DFT results

Q: What does PBEsol give for Co6CuAg (space group #25)?
A: The electronic DOS in a window of about ±0.2 eV centered on the Fermi energy is 0.994 states/eV per atom, the electron spin polarization in an energy window around EF is -69.03 % and the maximum local spin moment is 1.778 μB.

Q: What does r²SCAN give for Y3MgCu2 (space group P4/mmm)?
A: The spectral reflectance R(λ) at 450 nm is 47 %, the spectral reflectance R(λ) at 550 nm is 54 %, the spectral reflectance R(λ) at 633 nm is 53 % and the spectral reflectance R(λ) at 650 nm is 56 %.

Q: What does r2SCAN+rVV10 give for CsMgSbTe3 (space group #11)?
A: The E_hull is 18 meV atom⁻¹, the E_coh is 2.93 eV per atom, the density is 4.70 g/cm3 and the ΔEf with SOC is -0.769 eV per atom.

Task: estimate the r²SCAN result for Ni3Zn4Ge4 (space group #215).
Answer: enthalpy of formation -0.10 eV per atom

Q: What does r²SCAN give for CaTaSbO6 (space group #163)?
A: The compression modulus is 109 GPa.

Task: estimate the PET-OMat-S (machine-learned potential) result for the (100) face of Fe4CoPdNi2 (space group #107) (3.6-Å-thick slab).
Answer: specific surface energy 2.21 J/m^2

Q: What does HSE06 give for cubic perovskite BaZrO3?
A: The magnetic moment is 0.00 μ_B/atom.

Q: What does r2SCAN shifted to the HSE06 gap give for Er(SeO3)F (space group #14)?
A: The 589 nm refractive index for polarization 21° off the c-axis is 1.79, the refractive index n along [010] at λ = 589 nm is 1.88 and the refractive index for 589 nm light polarised at an angle of 13° to the a-axis is 1.96.

Q: What does r2SCAN+rVV10 give for KTl2AsCl6 (space group R-3)?
A: The mean Bader basin volume V_Bader of K is 20.7 Å3, the mean Bader basin volume V_Bader of Tl is 34.2 Å3, the mean Bader basin volume V_Bader of As is 13.7 Å3 and the mean Bader basin volume V_Bader of Cl is 31.8 Å3.

Task: estimate the r²SCAN result for cubic BaNbO3.
Answer: length of lattice vector a 4.099 Å, density 6.707 g/cm3, mean nearest-neighbor separation 2.219 Å and avg. distance from Nb to its 6 NNs 2.050 Å
Measurements on it find a = 4.085 Å (perovskite, first of two samples, powder diffraction).

Task: estimate the PBEsol+DMFT result for Mg2TiAl (space group #22).
Answer: largest lasting magnetic moment of any d shell in the paramagnetic regime 1.093 μB, maximum equal-time d-shell moment 2.033 μB and quasi-particle mass in units of the bare band mass 1.785

Task: estimate the r2SCAN with HSE06 band edges result for a N-site vacancy in Ba2Si5N8 (space group #31) (site at 0 0.8 0.84, multiplicity 2, Wyckoff letter a).
Answer: ε(2+/+) − Ev 0.58 eV, Ec − ε(2+/+) 3.55 eV, ε(+/0) − Ev 3.08 eV, Ec − ε(+/0) 1.04 eV, ε(0/-) − Ev 3.49 eV and Ec − ε(0/-) 0.64 eV

Task: estimate the r2SCAN+rVV10 result for Bi2TeI (space group #166).
Answer: energy separation between the two highest valence bands 0.00 eV

Q: What does r²SCAN give for Sr3Pt8Ga (space group #160)?
A: The (ρλ)_max (worst transport axis) is 25.3 ×10⁻¹⁶ Ω m².

Task: estimate the r²SCAN result for GaGe2Si4As (space group #25) (temperature: 300).
Answer: c-axis phonon thermal conductivity κph at T = 300 K (Boltzmann transport equation, r²SCAN meta-GGA) 39.70 W/(m·K)

Q: What does HSE06 give for YbAmO4 (space group #166)?
A: The computed Eg is 0.47 eV.

Q: What does r2SCAN+SOC give for p-type transport in AgPt2Se3 (space group #164) (remark: The undoped crystal's own electrons and holes change the coefficient by 10 μV/K or more up to 10¹⁹ per cm³ at 300 K, up to 10²⁰ at 600 K and up to 10²¹ at 900 K, and the second set's often at heavier doping and lower temperature too. Those values, of which some even have their sign reversed, hang on the gap, and on giving electrons and holes the same relaxation time. r2SCAN usually makes a gap too narrow. HSE06 gives these bands a gap of 0.55 eV)?
A: The Seebeck coefficient at 300 K and a carrier concentration of 1e+18 cm⁻³ is -36 uV/K, the Seebeck coefficient at 300 K and a carrier concentration of 1e+19 cm⁻³ is 468 uV/K, the Seebeck coefficient at 300 K and a carrier concentration of 1e+20 cm⁻³ is 299 uV/K and the Seebeck coefficient at 300 K and a carrier concentration of 1e+21 cm⁻³ is 118 uV/K.

Task: estimate the r²SCAN result for Sc3PdZn8 (space group #160).
Answer: elastic modulus c11 181 GPa, elastic modulus c12 64.2 GPa, elastic modulus c13 58.5 GPa, elastic modulus c33 171 GPa, elastic modulus c44 56.7 GPa and elastic modulus c14 -4.5 GPa

Task: estimate the r²SCAN result for alpha-LiSiON (remark: signs depend on the cell's orientation).
Answer: piezoelectric stress constant (e15) 0.10 C/m2, piezoelectric stress constant (e24) 0.16 C/m2, piezoelectric stress constant (e31) 0.07 C/m2, piezoelectric stress constant (e32) 0.25 C/m2 and piezoelectric stress constant (e33) -1.15 C/m2

Task: estimate the PET-MAD-S 1.6 (machine-learned potential) result for Mo3Ru3Ga2 (space group #160).
Answer: Hill shear modulus 100.5 GPa, VRH Young's modulus 265.3 GPa, elastic tensor component C11 383.7 GPa, elastic tensor component C12 180.1 GPa, elastic tensor component C13 171.8 GPa and elastic tensor component C33 387.6 GPa

Q: What does r2SCAN+rVV10 shifted to the HSE06 gap give for VTeI (space group #11)?
A: The refractive index for 589 nm light polarised at an angle of 22° to the a-axis is 2.63, the refractive index n along [010] at λ = 589 nm is 3.02 and the 589 nm refractive index for polarization 21° off the c-axis is 3.01.

Q: What does SevenNet-l3i5 (machine-learned potential) give for Au2SnSb (space group P4/mmm)?
A: The softest optical mode frequency at q = 0 (negative if unstable) is 21.19 cm⁻¹.

Task: estimate the MACE-MPA-0 (machine-learned potential) result for GeSiO4 (space group P-421m).
Answer: cell volume per atom 8.9 Å^3/atom

Task: estimate the HSE06 result for a N–Ti defect pair (N_O–Ti_Zr) in baddeleyite (ZrO2).
Answer: metastable ε(2+/+) − Ev 2.06 eV, metastable Ec − ε(2+/+) 3.15 eV, metastable ε(+/0) − Ev 2.22 eV, metastable Ec − ε(+/0) 2.99 eV, metastable ε(0/-) − Ev 1.72 eV and metastable Ec − ε(0/-) 3.49 eV

Task: estimate the r²SCAN result for Ni5Be3 (space group #65).
Answer: enthalpy of formation -0.28 eV per atom

Q: What does r2SCAN+rVV10 give for RbTm5TeS7 (space group #8) (remark: 4f moments left out)?
A: The magnetic moment is 0.00 μ_B/atom.

Task: estimate the r²SCAN result for filled skutterudite ThRu4P12 (600 K).
Answer: cubic anharmonic force as a percentage of the harmonic force at classical thermal displacements 17, Γ_4ph as a percentage of Γ_total for heat-carrying phonons 9 and coherences' conductivity κC as a percentage of total lattice thermal conductivity 6

Q: What does r²SCAN give for Mn13Fe2 (space group #2)?
A: The elastic modulus c24 is -4.0 GPa, the elastic modulus c25 is -6.2 GPa, the elastic modulus c26 is 28.2 GPa, the elastic modulus c34 is 1.2 GPa, the elastic modulus c35 is 2.9 GPa and the elastic modulus c36 is -15.3 GPa.

Task: estimate the r2SCAN+DMFT at 600 K with a fixed double counting, paramagnetic result for FeNbTe2 (space group P3m1) (double counting: fixed, bands: r2scan, kelvin: 600).
Answer: band gap of the paramagnetic state from DMFT 0.0 eV, DMFT long-time local moment along one axis in the paramagnetic state, maximum over sites 0.65 μB and largest instantaneous local magnetic moment along one axis from DMFT 1.80 μB

Task: estimate the r²SCAN result for CsTi3O(PO4)(P2O7)2 (space group Cm) (remark: signs depend on the cell's orientation).
Answer: r31 -0.67 pm/V, r33 0.59 pm/V, r13 -0.51 pm/V and r53 0.00 pm/V

Q: What does r²SCAN give for Sc4Pt3Al16 (space group #123)?
A: The mean Bader charge on scandium atoms is 1.37 e, the mean Bader charge on platinum atoms is -4.34 e and the mean Bader charge on aluminum atoms is 0.47 e.

Task: estimate the r²SCAN result for VFeRuSi (space group #216).
Answer: compression modulus 226 GPa